The O 1s core level of alpha-SnO in P4/nmm (reference: IrO2, in space group 136) was studied in r2SCAN meta-GGA, where its binding energy from the Fermi level equals 530.01 eV, its binding energy shift equals 0.01 eV, its initial state part of the shift equals -0.42 eV and its screening part of the shift equals 0.43 eV.

Sc2I2Cl in C2/m, #12 was studied in r2SCAN+rVV10, where its field gradient Vzz (Cl) equals -2.45 ×10²¹ V/m², its field gradient's asymmetry (Cl) equals 0.32, its quadrupole coupling size (Cl) equals 4.83 MHz and its highest NQR line (Cl) equals 2.46 MHz.

Within r2SCAN+U, La2CuTi3O10 (lanthanum copper titanium oxide) in I-4m2, #119 is found to have a mean Bader charge (La) of 2.17 e, a mean Bader charge (Cu) of 1.25 e, a mean Bader charge (Ti) of 2.37 e and a mean Bader charge (O) of -1.27 e.

Within r2SCAN+rVV10 with HSE06 band edges, an orthorhombic AlGaN2(010) [wurtzite (10-10)]/tetragonal Sr4As2O(001) junction is found to have a valence offset (film less substrate) of -0.90 eV and a conduction offset (film less substrate) of 1.74 eV.

Within r2SCAN meta-GGA, Sc5NbN6 (scandium niobium nitride) in C2/m, #12 is found to have a volume of 11.1 Å³/atom.

Within r2SCANh, rock-salt NaCl in Fm-3m is found to have a Debye temperature of 328 K. When it is measured, the Debye temperature is 280 K (halite).

Within r2SCAN meta-GGA, K2Na4Be2O5 in P42/mnm (at 600 K) is found to have a lattice thermal conductivity of 1.8 W/(m K), an isotopically pure lattice thermal conductivity of 1.8 W/(m K), a lattice thermal conductivity in 100 nm grains of 1.7 W/(m K), a lattice thermal diffusivity of 0.64 mm²/s, an isochoric heat capacity of 2.85 MJ/(m³ K) and a heat capacity weighted anharmonic linewidth percent of frequency of 7.8.

lithium strontium orthosilicate (Li2SrSiO4) in I-42m, #121 was studied in an estimate of Ce³⁺'s light (r2SCAN+U ΔSCF and a learned potential's force constants, scaled to measurement), where its estimated energy of Ce³⁺'s 5d-4f emission equals 3.33 eV.